compound  symmetry  system  theory  result
PdCaGeO$_5$  C2/c  -  r2SCAN meta-GGA  E$_{hull}$ 36 meV/atom; E$_{coh}$ per atom 4.77 eV atom⁻¹; D$_{calc}$ 5.16 g/cc
BaGe$_2$P$_2$  P4$_2$mc  S substituting for P (S$_{P}$), defect formation energy minimized over growth conditions  r2SCAN with HSE06 band edges  formation energy with the Fermi level at midgap 1.26 eV